First-principles data

r²SCAN with HSE06 band edges run on monoclinic Li₃BN₂, C replacing N, Wyck. 4e, frac. coords [0.07, 0.56, 0.78] finished: unpaired electrons (charge +1) = 2, unpaired electrons (charge 0) = 1, unpaired electrons (charge -1) = 0.00
r²SCAN0 run on Tl₂Hg₃S₄ (thallium mercury sulfide) (C2/c) finished: energy of formation = -0.36 eV/atom